Within r²SCAN, SrGe2O5 [No. 15] (remark: or more) is found to have a hole mass in the heaviest direction of 50 mₑ.